Simulation summary

| compound | symmetry | system | theory | result |
|---|---|---|---|---|
| LiMgCl2Br | P2_1/m | - | HSE | calculated minimum direct energy gap 6.168 eV |
| MgZnS2 | R3m | - | LDA (VWN) | calculated minimum direct energy gap 2.216 eV |
| CsRb3TeHI | Imm2 | - | DD-PBE0 | calculated minimum direct energy gap 3.901 eV |
| Cd5OTe4 | I-4m2 | - | PBE0 | calculated minimum direct energy gap 1.829 eV |
| Mg2Cd2S3Se | P3m1 | - | evGW@r2SCAN | calculated minimum direct energy gap 3.045 eV |
| Ca2PtO4(100) surface | Pbam | 11.4 Å thick film | GGA-PBEsol | calculated minimum direct energy gap 0.611 eV |
| KAg3ZrSe4 | P-43m | +1.6% uniaxial strain along [110] | HISS | calculated minimum direct energy gap 3.196 eV; E_strained − E_unstrained 0.295 meV atom⁻¹; uniaxial stress (+ tensile, − compressive) 0.197 GPa |
| half-Heusler TiPtGe | - | at a pressure of 15 GPa | HSE | calculated minimum direct energy gap 2.788 eV |
| Ba3Hf2SnO9 | P-3m1 | - | HISS+SOC | calculated minimum direct energy gap 6.999 eV |
| NaCaLaBr6 | P3 | fixed NaSrLaBr6 cell | GW (G₀W₀@r2SCAN) | calculated minimum direct energy gap 6.506 eV |
| TeBr3 | Cm | - | MS1 | calculated minimum direct energy gap 2.420 eV |
| H8NC3Cl | P2_1/c | ε_[010] = +1.2%, uniaxial | GGA-PBEsol | calculated minimum direct energy gap 5.757 eV |